DFT results

formula; symmetry; method; remark; result
triclinic AmTeO₅; P-1, No. 2; r2SCAN; -; splitting between the top valence band and the next same-spin band 0.00 eV
crystalline Ir3Ta on amorphous HfO2 with 2 O/nm² between them; -; r2SCAN; "a learned potential made the glass; this method failed its lab check"; effective work function 4.830 eV
tetragonal YRhCuGe₂; I-4m2, No. 119; r2SCAN; -; "modulus of rigidity 45.4 GPa; E 122 GPa; negative ratio of transverse to axial strain 0.34; crystal density 7.75 g/cc; bulk modulus of elasticity 125 GPa; universal anisotropy factor AU 0.32"
triclinic C₁₀H₅ClO₃; P-1, No. 2; r²SCAN+rVV10; -; "electron occupation of the 3p subshell per chlorine atom 5.0; VBM-referenced center of mass of the occupied Cl 3p partial DOS -2.76 eV"